{"compound": "monoclinic Sr₂Zn₂As₃", "space_group": "C2/m, No. 12", "system": "S-on-As substitution (S_As), 4i site at (0.35, 0, 0.71)", "method": "r2SCAN with HSE06 band edges", "transition level above valence band (+1/0) [eV]": 0.64, "transition level below conduction band (+1/0) [eV]": 0.01}
{"compound": "orthorhombic In₂GaP₂As", "space_group": "Immm, No. 71", "system": "at 15 GPa", "method": "HSE", "calculated band gap [eV]": 0.0}
{"compound": "tetragonal Rb₂CdF₄", "space_group": "I4/mmm, No. 139", "method": "LDA", "bulk modulus [GPa]": 54}
{"compound": "trigonal BaCaZn₂In₂", "space_group": "P-3m1, No. 164", "method": "r²SCAN", "lowest optical phonon at the zone centre (negative if imaginary) [cm⁻¹]": 60.43}